First-principles data

[r2SCAN meta-GGA] thallium(I) metaphosphate in P21/c: frequency ω of the strongest infrared-active mode = 1235 cm^-1, IR intensity of the most intense mode = 791 km/mol, total infrared intensity = 3314 km/mol, ω_LO,max = 1296 cm^-1
[r²SCAN+rVV10 and r²SCAN] I6Pb5S2 in C2/m: frequency ω of the strongest infrared-active mode = 266 cm^-1, IR intensity of the most intense mode = 649 km/mol, total infrared intensity = 2998 km/mol, ω_LO,max = 287 cm^-1
[r2SCAN meta-GGA] KLiSi2O5 in P21: frequency ω of the strongest infrared-active mode = 956 cm^-1, IR intensity of the most intense mode = 836 km/mol, total infrared intensity = 5355 km/mol, ω_LO,max = 1170 cm^-1
[r²SCAN+U and HSE06] InNi2O6Sb in R3: frequency ω of the strongest infrared-active mode = 417 cm^-1, IR intensity of the most intense mode = 1432 km/mol, total infrared intensity = 6097 km/mol, ω_LO,max = 699 cm^-1
[r2SCAN meta-GGA] Sr6HoSc(BO3)6 in R-3: frequency ω of the strongest infrared-active mode = 1195 cm^-1, IR intensity of the most intense mode = 7419 km/mol, total infrared intensity = 24728 km/mol, ω_LO,max = 1355 cm^-1
[r²SCAN+rVV10 and r²SCAN] Al2AuCuTe4 in I-4: frequency ω of the strongest infrared-active mode = 313 cm^-1, IR intensity of the most intense mode = 742 km/mol, total infrared intensity = 1662 km/mol, ω_LO,max = 329 cm^-1
[r²SCAN and HSE06] CrIn3Mg2S8 in R-3m: frequency ω of the strongest infrared-active mode = 331 cm^-1, IR intensity of the most intense mode = 1506 km/mol, total infrared intensity = 5697 km/mol, ω_LO,max = 396 cm^-1
[r2SCAN meta-GGA] Ge2O4Sn in P42/mbc: frequency ω of the strongest infrared-active mode = 482 cm^-1, IR intensity of the most intense mode = 1977 km/mol, total infrared intensity = 5863 km/mol, ω_LO,max = 628 cm^-1
[r²SCAN+U and HSE06] K2Co(H2P2O7)2·2H2O in P-1: frequency ω of the strongest infrared-active mode = 2615 cm^-1, IR intensity of the most intense mode = 7986 km/mol, total infrared intensity = 35466 km/mol, ω_LO,max = 3452 cm^-1
[r²SCAN+U and HSE06] O8P2SrV in C2/m: frequency ω of the strongest infrared-active mode = 919 cm^-1, IR intensity of the most intense mode = 3704 km/mol, total infrared intensity = 14045 km/mol, ω_LO,max = 1197 cm^-1
[r²SCAN+rVV10 and r²SCAN] PdTeO3 in P21/m: frequency ω of the strongest infrared-active mode = 581 cm^-1, IR intensity of the most intense mode = 627 km/mol, total infrared intensity = 2598 km/mol, ω_LO,max = 728 cm^-1
[r²SCAN+rVV10 and r²SCAN] cinnabar-type mercury monoxide: frequency ω of the strongest infrared-active mode = 565 cm^-1, IR intensity of the most intense mode = 374 km/mol, total infrared intensity = 824 km/mol, ω_LO,max = 641 cm^-1
[r²SCAN and HSE06] MnNaP in P4/nmm: frequency ω of the strongest infrared-active mode = 284 cm^-1, IR intensity of the most intense mode = 432 km/mol, total infrared intensity = 684 km/mol, ω_LO,max = 333 cm^-1
[r2SCAN meta-GGA] CuS7Sm3Sn in P63: frequency ω of the strongest infrared-active mode = 222 cm^-1, IR intensity of the most intense mode = 1375 km/mol, total infrared intensity = 4734 km/mol, ω_LO,max = 394 cm^-1
[r²SCAN+rVV10 and r²SCAN] Ba3Sb3Y in C2/c: frequency ω of the strongest infrared-active mode = 124 cm^-1, IR intensity of the most intense mode = 366 km/mol, total infrared intensity = 1694 km/mol, ω_LO,max = 178 cm^-1